Computed values

According to r2SCAN, a vacancy–Mg defect pair (VN–MgB) in h-boron nitride has a binding energy (positive if they attract) (Mg_B(0) + v_N(+1) → Mg_B–v_N(+1)) of 3.61 eV, a binding energy (positive if they attract) (Mg_B(-1) + v_N(+1) → Mg_B–v_N(0)) of 4.62 eV, a binding energy (positive if they attract) (Mg_B(-1) + v_N(0) → Mg_B–v_N(-1)) of 3.64 eV and a binding energy (positive if they attract) (Mg_B(-1) + v_N(-1) → Mg_B–v_N(-2)) of 2.53 eV.
According to HSE06, Ir₃Rh₃TaV₂Zn₃ (Imm2, #44) has a density of states within about 0.4 eV of the Fermi level of 0.302 states/eV per atom and an energy of mixing from TaIrRhZn and VIrRhZn in the I-4m2 structure of 1.446 meV/atom.
According to r2SCAN, Cr₄CuMnS₈ (F-43m, #216) has a highest phonon frequency of 379 cm-1, a mean phonon frequency of 238 cm-1, a Debye temperature of the mean phonon frequency of 456 K, a widest phonon gap of 12 cm-1, a zero point energy of 44.2 meV/atom and an isochoric specific heat at 298 K of 0.531 J/(g K).
According to HSE06, CuLaP₂Pd (I-4m2, #119) has a theoretical band gap of 0.00 eV.
According to r2SCAN, VCr4Ir5 (P4/mmm) has a volume of 13.6 Å³ per atom.
At the r2SCAN level, AlAs₃GaIn (P3m1, #156) (+3% uniaxial strain along [0001]) shows a mean transverse strain of -0.571 %.
At the r2SCAN+rVV10 level, Hg₂MgTe₃ (Cmc2₁, #36) shows a hole mass (along b) of 0.72 m_e, a hole mass (along a) of 0.76 m_e and a hole mass (along c) of 1.2 m_e.
According to r2SCAN+D3, non-crystalline Ge₃₁Sb₂₁Se₂₆.₄Te₂₁.₆ (remark: a learned potential made the glass) has a formation energy of -0.037 eV/atom.
According to r2SCAN, GaInLa₂Pd₄ (P-3m1, #164) has a mean Bader charge (La) of 1.55 e, a mean Bader charge (Pd) of -0.88 e, a mean Bader charge (In) of 0.28 e and a mean Bader charge (Ga) of 0.12 e.
According to r2SCAN, Hf₃O (R-3c, #167) has a states at the Fermi level per eV per atom of its element (Hf 5d) of 0.30 and a states at the Fermi level per eV per atom of its element (O 2p) of 0.023.
At the r2SCAN+U level, K₂MnO₇P₂ (P2₁/c, #14) shows a bulk modulus of 61 GPa.
According to r2SCAN+rVV10 with HSE06 band edges, cubic CdSe(110) on a tetragonal Ca₂ZnN₂(001) substrate has a valence offset (film less substrate) of -1.39 eV and a conduction offset (film less substrate) of -1.60 eV.